Simulation summary

Hg₂SnSiP₄ [I4̄] by r2SCAN, harmonic → lowest optical phonon at Γ (negative if imaginary) by r2SCAN 40 cm⁻¹, highest phonon at Γ without the LO shift by r2SCAN 450 cm⁻¹, lowest phonon among the waves that double the cell (negative if imaginary) by r2SCAN 33 cm⁻¹, most imaginary phonon (negative, or 0 if there is none) by r2SCAN 0 cm⁻¹, top of the phonon spectrum by r2SCAN 466 cm⁻¹, mean phonon frequency by r2SCAN 220 cm⁻¹
LuGeSe₃ [R3̄] by r2SCAN+rVV10, harmonic → lowest optical phonon at Γ (negative if imaginary) by r2SCAN 47 cm⁻¹, highest phonon at Γ without the LO shift by r2SCAN 329 cm⁻¹, lowest phonon among the waves that double the cell (negative if imaginary) by r2SCAN 20 cm⁻¹, most imaginary phonon (negative, or 0 if there is none) by r2SCAN 0 cm⁻¹, top of the phonon spectrum by r2SCAN 331 cm⁻¹, mean phonon frequency by r2SCAN 147 cm⁻¹